Computed values

With DFT (r2SCAN), we obtain for YMnGe₃ (P6₃/mmc) a colour parameter L* of 78, a CIELAB a* of 2, a CIE 1976 b* coordinate of 0.00 and a CIE 1976 a,b chroma of 2.
With DFT (r2SCAN), we obtain for MgNiRhZn (F4̄3m) a colour parameter L* of 81, a CIELAB a* of -2, a CIE 1976 b* coordinate of 3 and a CIE 1976 a,b chroma of 4.
Calculations on CaZrIr₂Al (I4̄m2) with DFT (r2SCAN) yield a colour parameter L* of 73, a CIELAB a* of 4, a CIE 1976 b* coordinate of -3 and a CIE 1976 a,b chroma of 5.
Calculations on TiTaAl (Pnma) with DFT (r2SCAN) yield a colour parameter L* of 79, a CIELAB a* of -1, a CIE 1976 b* coordinate of 3 and a CIE 1976 a,b chroma of 3.
Calculations on V₆CoPt (Pm3̄) with DFT (r2SCAN) yield a colour parameter L* of 86, a CIELAB a* of 1, a CIE 1976 b* coordinate of 5 and a CIE 1976 a,b chroma of 6.
Calculations on Ca₂MgScS₄ (P2/m) with DFT (r2SCAN) yield a colour parameter L* of 36, a CIELAB a* of 1, a CIE 1976 b* coordinate of -11 and a CIE 1976 a,b chroma of 11.
Calculations on Pd₅Al₆ (Immm) with DFT (r2SCAN) yield a colour parameter L* of 80, a CIELAB a* of 10, a CIE 1976 b* coordinate of 30 and a CIE 1976 a,b chroma of 32.
Calculations on Y2Ni4AgGe3 (P-4m2) with DFT (r2SCAN) yield a colour parameter L* of 78, a CIELAB a* of 1, a CIE 1976 b* coordinate of 12 and a CIE 1976 a,b chroma of 12.